BaCaCdSb2 (#36) by HSE06 => conventional cell volume 668.9 Å³, number of formula units Z 4, volume per atom 33.44 Å³
Pt2Te2Se3S5 (#1) by r²SCAN+rVV10 => unit-cell volume 275.1 Å³, number of formula units Z 1, volume per atom 22.93 Å³
Hf5Te4Se4 (C2/m) by r2SCAN => unit-cell volume 669.1 Å³, number of formula units Z 2
Cd2SnS2Se (#156) by HSE06 => volume of the unit cell (6 atoms) 135.6 Å³
Co2Sn2Si (#164) by r²SCAN-L => unit-cell volume (Z = 1) 89.04 Å³, volume per atom 17.81 Å³
rock-salt YS (Fm-3m) by r²SCAN+D3 => cell volume V 166.2 Å³, number of atoms in the cell 8
BaLaInO4 (I4mm) by PBEsol => volume of the conventional unit cell (Z = 2) 223.0 Å³
K2Ca(SeO3)2 (#166) by r2SCAN => conventional cell volume (hexagonal axes) 547.5 Å³, number of formula units Z 3, volume per atom 16.59 Å³
Ti2GeN (#194) by r²SCAN+rVV10 => conventional cell volume 101.7 Å³, number of formula units Z 2
BaMg3 (#194) by PET-MAD-S 1.6 (machine-learned potential) => unit cell volume 273.2 Å³, number of formula units Z 2, volume per atom 34.15 Å³
Pb2HfSnO6 (#123) by PBE => cell volume V 142.0 Å³, number of atoms in the cell 10
FeWTe2 (#156) by r²SCAN+rVV10 => unit-cell volume (4 atoms) 91.52 Å³, volume per atom 22.88 Å³